First-principles data

CuMg2V2O8 [P21/c] | r2SCAN+U with independent particles and r2SCAN+U's gap, at 589 nm | birefringence at 589 nm, if that lies below the direct gap: 0.173 | refractive index at 589 nm, if that lies below the direct gap: 2.35
Ca3Al2O6 [I4/mmm] | r2SCAN+rVV10 with independent particles and HSE06's gap, at 589 nm | birefringence at 589 nm, if that lies below the direct gap: 0.035 | refractive index at 589 nm, if that lies below the direct gap: 1.81